Task: estimate the DFT-r2SCAN result for the (001) facet of monoclinic sodium hydrogen selenate (NaHSeO4) [No. 14] (top layer Na, then O, from the bulk band edges).
Answer: surface EA 2.52 eV